Formula & Space group & Functional & Remark & Result \\
\hline
InCu$_2$BTe$_3$Se & P1 & DFT (PBEsol) & - & volume of the unit cell 190.8 Å³; number of formula units Z 1; volume per atom 23.85 Å³ \\
In$_{2}$Al$_{2}$P$_{3}$As & Pmm2 & DFT-LDA & - & volume of the unit cell 183.3 Å³; number of formula units Z 1; volume per atom 22.91 Å³ \\
PtNi$_{3}$Al$_{6}$ & P3m1 & DFT (PBEsol) & - & volume of the unit cell 141.3 Å³; number of formula units Z 1 \\
Mg2PdIn & F-43m & DFT-LDA & - & volume of the unit cell (16 atoms) 277.1 Å³ \\
Rb4SSe & R-3m & DFT (PBEsol) & - & volume of the unit cell (hexagonal axes, 18 atoms) 714.8 Å³; volume per atom 39.71 Å³ \\
ordered Cd$_{0.5}$Zn$_{0.5}$S & P-4m2 & PBEsol+U & - & volume of the unit cell (4 atoms) 86.44 Å³; volume per atom 21.61 Å³ \\
Rb2PdCr2Te4 & Fmmm & HSEsol & - & volume of the unit cell 1157 Å³; number of formula units Z 4 \\
MnFeF$_{6}$ & R-3 & r2SCAN meta-GGA & not the ground state & volume of the unit cell (hexagonal axes) 311.9 Å³; number of atoms in the cell 24 \\
BaSr2O3 & Immm & Hartree-Fock+SOC & - & volume of the unit cell 231.9 Å³; number of atoms in the cell 12; volume per atom 19.33 Å³ \\
Cd3HgSeS3 & P1 & MACE-MPA-0 (machine-learned potential) & - & volume of the unit cell (16 atoms) 439.2 Å³; volume per atom 27.45 Å³ \\
MnRhAgSn & F-43m & r2SCAN meta-GGA & - & volume of the unit cell (Z = 4) 265.0 Å³ \\
Sc$_{2}$Ni$_{3}$MnGe$_{4}$ & P-4m2 & r2SCAN meta-GGA & doubtful & volume of the unit cell 152.4 Å³; number of atoms in the cell 10 \\
NbW$_{4}$ & I4/m & DFT (PBEsol) & - & volume of the unit cell 159.9 Å³; number of formula units Z 2; volume per atom 15.99 Å³ \\
Mn$_{2}$VWO$_{6}$ & P1 & r²SCAN+U & - & volume of the unit cell (Z = 1) 110.4 Å³; volume per atom 11.04 Å³ \\
LiSc4Ir2 & R-3m & DFT-LDA & - & volume of the unit cell (hexagonal axes, 21 atoms) 375.9 Å³; volume per atom 17.90 Å³ \\
Ba$_{3}$ZnNi$_{2}$O$_{6}$ & C2 & DFT (PBEsol) & - & volume of the unit cell (24 atoms) 385.0 Å³ \\
CdZn$_{2}$BeTe$_{4}$ & I-4 & r²SCAN+rVV10 & - & volume of the unit cell (16 atoms) 449.8 Å³ \\
RuNbCN & Amm2 & r2SCAN meta-GGA & - & volume of the unit cell (16 atoms) 168.7 Å³; volume per atom 10.54 Å³ \\
D1a WNi$_{4}$ & - & DFT-LDA & - & volume of the unit cell (Z = 2) 109.8 Å³ \\
V$_{3}$SnSe$_{8}$ & P-3m1 & rev-vdW-DF2 & - & volume of the unit cell (12 atoms) 260.4 Å³ \\
V$_{2}$RhC & P6$_{3}$/mmc & r2SCAN meta-GGA & - & volume of the unit cell 90.87 Å³; number of formula units Z 2 \\
ZrMo$_{3}$N$_{4}$ & Cmmm & PET-OMat-S (machine-learned potential) & - & volume of the unit cell 168.9 Å³; number of atoms in the cell 16; volume per atom 10.56 Å³ \\
ZnBeSe$_{2}$ & I-42d & CHGNet 0.3.0 (machine-learned potential) & - & volume of the unit cell 320.3 Å³; number of formula units Z 4 \\
Cd$_{5}$Zn$_{3}$S$_{7}$Te & Cm & Stillinger-Weber (force field) & - & volume of the unit cell 764.6 Å³; number of atoms in the cell 32 \\
MgB2Te4 & I4/m & DFT (PBEsol) & - & volume of the unit cell (Z = 2) 352.1 Å³ \\
V$_{7}$Cu & I4/mmm & HSE06 hybrid DFT & - & volume of the unit cell (16 atoms) 206.5 Å³ \\
CuAlTe$_{2}$ & R3m & r2SCAN meta-GGA & - & volume of the unit cell (hexagonal axes) 330.5 Å³; number of atoms in the cell 12 \\
B$_{3}$P$_{2}$Sb & P3m1 & r2SCAN meta-GGA & - & volume of the unit cell (Z = 2) 165.1 Å³; volume per atom 13.76 Å³ \\
MoGeO$_{2}$ & R-3m & r2SCAN meta-GGA & - & volume of the unit cell (hexagonal axes, Z = 3) 141.2 Å³; volume per atom 11.77 Å³ \\
LaTa$_{2}$Fe$_{3}$ & P4/mmm & r2SCAN meta-GGA & - & volume of the unit cell (Z = 1) 96.25 Å³ \\
ZrAuZn$_{4}$ & P6/mmm & DFT (PBEsol) & - & volume of the unit cell (6 atoms) 93.73 Å³; volume per atom 15.62 Å³ \\
TiAg & Pm-3m & PET-OMat-S (machine-learned potential) & - & volume of the unit cell 35.42 Å³; number of atoms in the cell 2; volume per atom 17.71 Å³ \\